At the hybrid DFT (HSE06) level, Cu2 Hf3 Pt1 (P4/mmm) shows a unit-cell volume of 104.7 Å³, a number of formula units Z of 1 and a volume per atom of 17.46 Å³.
At the rev-vdW-DF2 level, S1 Se1 Te6 V4 (P3m1) shows a unit-cell volume of 282.5 Å³ and a number of formula units Z of 1.
According to DFT (r2SCAN), Cd1 P4 Si2 Zn1 (I-4) has a unit-cell volume of 321.1 Å³, a number of atoms in the cell of 16 and a volume per atom of 20.07 Å³.
At the r²SCAN+U level, Mn2Au2O5 (P21/m) shows a unit-cell volume (36 atoms) of 444.6 Å³.
At the SevenNet-l3i5+D3(BJ) (machine-learned potential) level, Cl3 Ga1 (P-1) shows a unit-cell volume (Z = 2) of 232.7 Å³.
At the DFT (r2SCAN) level, Os3 Zn1 Zr2 (P6_3/mmc) shows a unit-cell volume (Z = 2) of 199.1 Å³.
According to DFT (r2SCAN), Al2 Zn3 (P2_1/m) has a unit-cell volume of 151.1 Å³ and a number of atoms in the cell of 10.
According to r²SCAN+rVV10, Cd3 Cu1 Gd1 Hg7 Se8 Te4 (P1) has a unit-cell volume of 729.4 Å³, a number of atoms in the cell of 24 and a volume per atom of 30.39 Å³.
At the DFT-PBEsol level, Li3 O4 V1 (I-42m) shows a unit-cell volume (16 atoms) of 167.9 Å³.
At the DFT-PBEsol level, Cu3Ti-type Cu3Sn shows a unit-cell volume of 110.8 Å³ and a number of atoms in the cell of 8.
According to DFT (r2SCAN), Au1 Ca2 Ni1 (Amm2) has a unit-cell volume of 188.1 Å³, a number of atoms in the cell of 8 and a volume per atom of 23.51 Å³.
According to DFT (r2SCAN), Hf1 Mo4 Nb1 (F-43m) has a unit-cell volume of 420.2 Å³ and a number of atoms in the cell of 24.
At the DFT-PBEsol level, Al2 Co2 Mo1 Ni1 (I4mm) shows a unit-cell volume of 283.1 Å³, a number of formula units Z of 4 and a volume per atom of 11.80 Å³.
At the DFT (r2SCAN) level, Ca2 Fe2 O8 V1 (P1) shows a unit-cell volume (13 atoms) of 158.1 Å³ and a volume per atom of 12.16 Å³.
At the DFT (r2SCAN) level, Ir2 O8 Ru1 Ti1 (Imm2) shows a unit-cell volume (Z = 2) of 253.5 Å³ and a volume per atom of 10.56 Å³.
At the hybrid DFT (HSE06) level, Au1 Mo2 Se4 (Fd-3m) (remark: not the ground state) shows a unit-cell volume of 1291 Å³ and a number of formula units Z of 8.